We ran r2SCAN meta-GGA on Pd2RhSb (space group P4/mmm) and found that its energy above hull is 75 meV/atom, its cohesive energy is 4.36 eV/atom, its states at Fermi level is 0.31 per eV per atom, its unenhanced Sommerfeld coefficient is 2.96 mJ/(mol K²), its density is 11.49 g/cm³ and its formation energy with spin-orbit coupling is -0.306 eV/atom.
When barium bismuth copper oxide (Ba₂BiCu₄O₈) (space group Cmmm) is calculated with r2SCAN meta-GGA, the energy above hull is 31 meV/atom, the cohesive energy is 4.42 eV/atom, the states at Fermi level is 0.14 per eV per atom, the unenhanced Sommerfeld coefficient is 5.0 mJ/(mol K²), the density is 6.94 g/cm³ and the formation energy with spin-orbit coupling is -1.410 eV/atom.
We ran PBEsol+DMFT on the Co-Cu-Al compound CoCuAl (space group I4mm) (uniaxially strained by +1.5% along [100]) and found that its electronic heat capacity coefficient γ is 4.002 mJ/(mol K²).
When Cu2HgTeI2 (space group Cmc21) is calculated with r2SCAN+rVV10, harmonic, at constant volume, the harmonic heat capacity at 298 K by r2SCAN is 146.4 J/(mol K).
When the (110) face of ordered Fe₂Ga₀.₅Al₂.₅ (space group P4/mmm) (film thickness 8.2 Å) is calculated with PBEsol+DMFT, the electronic heat capacity coefficient γ is 47.635 mJ/(mol K²).
We ran r2SCAN+rVV10 on calcium magnesium selenide (Ca₄MgSe₅) (space group R-3m) and found that its vibrational entropy (50 K) is 29 J/(mol K), its vibrational entropy (100 K) is 111 J/(mol K), its vibrational entropy (200 K) is 249 J/(mol K), its vibrational entropy (298 K) is 341 J/(mol K), its vibrational entropy (600 K) is 510 J/(mol K) and its vibrational entropy (1000 K) is 636 J/(mol K).
We ran r2SCAN meta-GGA on the Nb-V-Pd compound Nb₂VPd (space group P4/mmm) and found that its energy above hull is 83 meV/atom, its cohesive energy is 5.53 eV/atom, its states at Fermi level is 1.05 per eV per atom, its unenhanced Sommerfeld coefficient is 9.92 mJ/(mol K²) and its density is 8.85 g/cm³.
We ran r2SCAN meta-GGA on manganese nickel arsenide (MnNi₇As₂) (space group I4/mmm) and found that its energy above hull is 49 meV/atom, its cohesive energy is 4.34 eV/atom, its states at Fermi level is 0.62 per eV per atom, its unenhanced Sommerfeld coefficient is 14.5 mJ/(mol K²) and its density is 8.24 g/cm³.